DFT results

With r2SCAN+rVV10, we obtain for wurtzite-derived beryllium silicon nitride a volume of the conventional unit cell of 133.0 Å³ and a number of formula units Z of 4.